GGA-PBEsol predicts that Re$_{2}$AgB$_{3}$ in P-3m1 has a conventional cell volume (Z = 6) of 386.6 Å³.

r²SCAN gives PtRh$_{4}$ in I4/m a conventional cell volume (Z = 2) of 140.2 Å³ and a volume per atom of 14.02 Å³.

vdW-DF-cx gives ZrSnO$_{4}$ in P-4m2 a conventional cell volume of 69.57 Å³ and a number of atoms in the cell of 6.

HSE predicts that Sn$_{2}$GeSi in I-42d has a conventional cell volume of 446.4 Å³ and a number of formula units Z of 4.

SevenNet-0 (machine-learned potential) predicts that ordered K$_{0.5}$Li$_{0.5}$Se in P6$_{3}$/mmc has a conventional cell volume of 224.2 Å³ and a number of atoms in the cell of 8.

PET-OMat-S (machine-learned potential) predicts that YSc2InN4 in Cm has a conventional cell volume of 203.6 Å³, a number of formula units Z of 2 and a volume per atom of 12.72 Å³.

GGA-PBEsol gives rock-salt lithium chloride in Fm-3m a conventional cell volume (Z = 4) of 129.6 Å³.

r²SCAN gives Cd2SeS in Pmn21 a conventional cell volume (8 atoms) of 217.0 Å³.

r²SCAN gives Sr$_{5}$Mg$_{24}$Ge$_{18}$ in Cmmm a conventional cell volume of 2161 Å³ and a number of formula units Z of 2.

r2SCAN+rVV10 predicts that HfVS$_{3}$Te in P3m1 has a conventional cell volume (Z = 1) of 135.6 Å³ and a volume per atom of 22.60 Å³.

GGA-PBE gives NbMoNi$_{6}$ in P-6m2 a conventional cell volume of 97.11 Å³ and a number of formula units Z of 1.

BLYP gives cubic Laves phase GdAl$_{2}$ a conventional cell volume (24 atoms) of 515.0 Å³ and a volume per atom of 21.46 Å³.

GGA-PBEsol predicts that ScUO4 in R-3m has a conventional cell volume (hexagonal axes, Z = 3) of 207.2 Å³.

r2SCAN+SOC gives Ta$_{2}$Ru in P4/mmm a conventional cell volume of 98.65 Å³, a number of atoms in the cell of 6 and a volume per atom of 16.44 Å³.

r²SCAN gives LiGa(TeO$_{3}$)$_{2}$ in P2$_{1}$/c a conventional cell volume of 239.4 Å³ and a number of formula units Z of 2.

r2SCAN+D3(BJ) predicts that C$_{6}$H$_{8}$As$_{2}$ in P2$_{1}$/c has a conventional cell volume of 340.4 Å³ and a number of formula units Z of 2.